Calculated properties

compound; space group; system; theory; result
Cs2PdBr3Cl; Amm2; -; PBEsol; "lowest ω_opt(Γ) (< 0 if imaginary) 50.48 cm-1; mean clamped-ion dielectric constant 2.944; directionally averaged long-wavelength refractive index 1.716"
rock-salt calcia; No. 225; under biaxial strain of +2% in the (110) plane; PBEsol0; lowest ω_opt(Γ) (< 0 if imaginary) 245.2 cm-1
Al₅InN₃P₃; No. 156; -; PBEsol; lowest ω_opt(Γ) (< 0 if imaginary) 49.76 cm-1
kotulskite (palladium monotelluride); -; +1% biaxial strain parallel to (0001), zero out-of-plane strain; PET-OMat-S (machine-learned potential); lowest ω_opt(Γ) (< 0 if imaginary) 60.75 cm-1
GaAl2B2P5; R3m; -; r²SCAN; "lowest ω_opt(Γ) (< 0 if imaginary) 75.38 cm-1; lattice thermal conductivity at room temperature, averaged over x, y and z 26.16 W m⁻¹ K⁻¹; κL (⊥ c, 300 K) 31.02 W m⁻¹ K⁻¹; directionally averaged lattice thermal conductivity at room temperature without isotope scattering 26.75 W m⁻¹ K⁻¹"
PdV; No. 51; -0.75% uniaxial deformation along [100]; optPBE-vdW; lowest ω_opt(Γ) (< 0 if imaginary) 60.23 cm-1
BaPbLu4O8; Amm2; +3% biaxial strain in the (001) plane, other dimensions held; r²SCAN; "lowest ω_opt(Γ) (< 0 if imaginary) 15.48 cm-1; mean clamped-ion dielectric constant 4.461; directionally averaged long-wavelength refractive index 2.112"
Hf₂Sn; No. 65; under biaxial strain of +2% in the (100) plane; PBEsol; lowest ω_opt(Γ) (< 0 if imaginary) 81.75 cm-1
Ti2MoCu; P4/mmm; -; HSE06; lowest ω_opt(Γ) (< 0 if imaginary) 106.9 cm-1
C₄HfNb₂Ta; No. 65; -; SevenNet-l3i5 (machine-learned potential); lowest ω_opt(Γ) (< 0 if imaginary) 74.34 cm-1
Hg₂Pb₃SSe₄; No. 160; with the lattice vectors of Cd₃Hg₂SSe₄; PBEsol; lowest ω_opt(Γ) (< 0 if imaginary) -40.51 cm-1
As₂BeIn₂P₂Sn; No. 5; pressurized to 2 GPa; r²SCAN; lowest ω_opt(Γ) (< 0 if imaginary) 72.41 cm-1